r²SCAN gives CsBa2Al2F11 [I4/mmm] a m*_DOS (electrons) of 0.60 m₀, an effective DOS N_c (T = 300 K) of 1.2e+19 cm⁻³, a gap to the next-higher conduction band of 0.71 eV, a hole effective mass m_h* of 4.5 m₀, a hole DOS mass m_dh of 13 m₀ and a N_V (300 K) of 1.2e+21 cm⁻³.

r²SCAN gives SrIr6In12 [R-3m] a mean Bader charge on strontium atoms of 1.46 e, a mean Bader charge on iridium atoms of -1.25 e and a mean Bader charge on indium atoms of 0.50 e.

r2SCAN+rVV10 predicts that C26H29NO6 [P1] has a formation energy relative to the convex hull of 175 meV per atom, a cohesive energy of 4.91 eV per atom and a ρ of 1.45 g/cm³.

GGA-PBEsol predicts that Sn4SSe2Te [C2/m] (on the lattice of Pb4SSe2Te) (remark: without LO-TO splitting) has a highest phonon wavenumber at q = 0 (without LO–TO splitting) of 148 cm-1.

r²SCAN predicts that La2GeSi3 [Imm2] has a La 5d orbital occupancy per atom of 2.2, an occupied La 5d band center relative to the Fermi level of -2.72 eV, a La 4f orbital occupancy per atom of 0.2, an occupied La 4f band center relative to the Fermi level of -1.56 eV, a Ge 4s orbital occupancy per atom of 1.3 and an occupied Ge 4s band center relative to the Fermi level of -9.20 eV.

r2SCANh gives Cd16Be7SnO24 [Pm] (no spin) a ρ of 6.53 g/cm³.

GGA-PBEsol predicts that Fe6CoNi2Pd3 [C2/m] has a mean nearest-neighbour (NN) distance of nickel for a coordination number of 12 of 2.573 Å and a mean nearest-neighbour (NN) distance of cobalt for a coordination number of 12 of 2.575 Å.

r2SCAN+rVV10 predicts that 2H-molybdenum disulphide (at 600 K) has a median speed of heat-carrying phonons along the lowest-κ direction of 1.3 km/s and a median lifetime of heat-carrying phonons along the direction of lowest thermal conductivity of 22 ps.

r²SCAN gives LaMnNi3Al [P-6m2] an optical reflectivity R at 450 nm of 50 %, an optical reflectivity R at 550 nm of 52 %, an optical reflectivity R at 633 nm of 56 % and an optical reflectivity R at 650 nm of 56 %.

SevenNet-0 (machine-learned potential) gives MgHf3Ir2NiIn2 [Amm2] (remark: doubtful: it relaxed to a cell whose proportions differ from the given one's by over 8%) a lowest ω_opt(Γ) (< 0 if imaginary) of 50.11 cm-1.

r2SCAN+rVV10 with HSE06 band edges predicts that AlP(110) deposited on Ba2MgWO6(110) has an E_v(AlP) - E_v(Ba2MgWO6) of 2.23 eV and an E_c(AlP) - E_c(Ba2MgWO6) of 0.21 eV.

r²SCAN gives alpha-Na2MgPb a F_vib(50 K) of 22 meV per atom, a F_vib(100 K) of 16 meV per atom, a F_vib(200 K) of -10 meV per atom, a F_vib(298 K) of -47 meV per atom, a F_vib(600 K) of -206 meV per atom and a F_vib(1000 K) of -476 meV per atom.

r²SCAN gives CaMgGe [P-62m] an elastic stiffness C11 of 109 GPa, an elastic stiffness C12 of 20.4 GPa, an elastic stiffness C13 of 23.9 GPa, an elastic stiffness C33 of 107 GPa and an elastic stiffness C44 of 48.1 GPa.

r²SCAN predicts that VCrNiPt [Pmmm] has a bulk modulus K of 182 GPa.

r²SCAN gives PtF4 (platinum tetrafluoride) [Fdd2] an elastic stiffness C11 of 82.7 GPa, an elastic stiffness C12 of 53.4 GPa, an elastic stiffness C13 of 25.9 GPa, an elastic stiffness C22 of 92.8 GPa, an elastic stiffness C23 of 31.9 GPa and an elastic stiffness C33 of 38.1 GPa.

r²SCAN predicts that Zr2FeIr9 [P4/mmm] has a d_NN(Fe–Ir) of 2.69 Å, a closest Ir–Ir contact distance of 2.69 Å and a d_NN(Zr–Ir) of 2.77 Å.